r²SCAN+rVV10 run on CaCsH3O3 (space group R3c, no. 161) finished: magnetic moment = 0.00 μB/formula unit
r2SCAN meta-GGA run on defect pyrochlore CsO6W2 finished: M_tot per f.u. = 1.00 Bohr magnetons
LAK run on La3O9Sc2Ti (space group Cmmm, no. 65) (remark: another spin order may be lower) finished: total moment μ_tot = 0.90 μB per formula unit
GGA-PBEsol run on CaVCl5 (space group C2/c) (remark: another spin order may be lower) finished: total magnetic moment = 2.00 μB per formula unit
GGA-PBE run on L21-AlNi2Ti finished: total spin moment = 0.00 μB/formula unit
r²SCAN+D4 run on LiSc(CN2)2 (space group R-3m) finished: total spin moment per formula unit = 0.00 μB
r²SCAN+rVV10 run on F2KTl (space group P21/m, no. 11) finished: total spin moment = 0.00 μB per formula unit
HSE03 run on UPTe (space group I4/mmm) (remark: other calculations of this phase find no net moment) finished: magnetic moment per formula unit = 2.05 μB
GGA-PBE run on BaBi2Mn2 (space group I4/mmm, no. 139) finished: total spin moment per formula unit = 0.00 μB
r²SCAN+rVV10 run on STl2 (space group P31m, no. 157) finished: net magnetic moment = 0.00 μB per formula unit
r2SCAN meta-GGA run on Mo3V2 (space group R-3m, no. 166) finished: M_tot per f.u. = 0.00 Bohr magnetons
HSE06 hybrid DFT run on OSc2Sn2Sr2 (space group I4/mmm, no. 139) finished: magnetic moment = 0.00 μB/formula unit